DFT results

When Nb2Ni (space group I4/mcm) is calculated with r2SCAN+rVV10, the cell volume V (Z = 4) is 185.4 Å³ and the volume per atom is 15.45 Å³.

We ran DFT (r2SCAN) on Gd2 Rb1 Se6 (space group Immm, orthorhombic) and found that its cell volume V is 534.2 Å³, its number of atoms in the cell is 18 and its volume per atom is 29.68 Å³.

We ran DFT (PBEsol) on Hf1 N4 Si2 (space group Cc, monoclinic) and found that its cell volume V (Z = 4) is 296.5 Å³.

We ran hybrid DFT (HSE06) on Sc3Ga (space group Pm-3m) and found that its cell volume V is 85.68 Å³, its number of formula units Z is 1 and its volume per atom is 21.42 Å³.

When Cl6 Rb2 Sb1 Tl1 (space group Fm3̄m, cubic) is calculated with DFT (PBE), the cell volume V is 1488 Å³ and the number of formula units Z is 4.

We ran r2SCAN+U on iron metagermanate (space group P1̄, triclinic) and found that its cell volume V is 114.6 Å³ and its number of atoms in the cell is 10.

When N3 Ta5 (space group Pca2₁, orthorhombic) is calculated with DFT (r2SCAN), the cell volume V is 810.9 Å³ and the number of atoms in the cell is 64.

We ran DFT (r2SCAN) on Nb2 Ni3 P4 (space group Pnma, orthorhombic) and found that its cell volume V is 483.5 Å³ and its number of atoms in the cell is 36.

When P16 Pt16 Sr1 Y15 (space group Fmm2, orthorhombic) is calculated with DFT (r2SCAN), the cell volume V (192 atoms) is 3684 Å³.

We ran DFT (r2SCAN) on F7 La1 Pb2 (space group Imm2, orthorhombic) and found that its cell volume V (20 atoms) is 314.6 Å³.

When As1 In6 P5 (space group Cm, monoclinic) is calculated with PET-MAD-S 1.6 (machine-learned potential), the cell volume V (24 atoms) is 627.9 Å³.

We ran DFT (r2SCAN) on Ba2Mg3In (space group R-3m) and found that its cell volume V (hexagonal axes, Z = 3) is 588.9 Å³ and its volume per atom is 32.72 Å³.